crystal, space group, theory, remark, result
L10 AuPd, -, EAM (force field), doubtful: it relaxed to a cell whose proportions differ from the given one's by over 8%, volume of the conventional unit cell 32.12 Å³; number of formula units Z 1
BaIn4Se7, No. 31, r2SCAN+rVV10, -, volume of the unit cell (24 atoms) 714.7 Å³; volume per atom 29.78 Å³
Zr3Nb2TiN6, No. 156, vdW-DF2, -, volume of the conventional unit cell 143.3 Å³; number of formula units Z 1
Cd3Mg2ZnS4Se2, P3m1, DFT (PBEsol), -, unit cell volume (12 atoms) 291.2 Å³